trigonal CsYGeBr₆ in P312 by r2SCAN+rVV10 → distance to the convex hull 44 meV atom⁻¹, cohesive energy of the solid 3.60 eV atom⁻¹, density ρ 3.60 g/cm3
Au (111) on TaN-terminated Ta₂N (1̄21̄1) by r2SCAN+rVV10 → separation work 3.07 J/m^2, interface spacing 2.23 angstrom
monoclinic TiTa₃Mo in Cm by r2SCAN → R(450 nm) 51 %, R(550 nm) 51 %, R(633 nm) 55 %, R(650 nm) 56 %
tetragonal Pd₆As in P4/mmm by r2SCAN → electronic density of states at the Fermi level N(EF) 0.57 per eV per atom